First-principles data

rhombohedral RbYO2 [R-3m] by DFT-r2SCAN → ω_max 525 cm⁻¹, highest Γ-point LO phonon wavenumber 521 cm⁻¹, average phonon frequency ⟨ω⟩ 248 cm⁻¹, first-moment Debye temperature 475 K, maximum phonon gap width Δω_max 0 cm⁻¹, E_ZPE 46.0 meV atom⁻¹
hexagonal Ti5Ta [P-62m] by r2SCAN+SOC → D(E) averaged from about 0.2 eV below to about 0.2 eV above E_F 1.337 states/eV per atom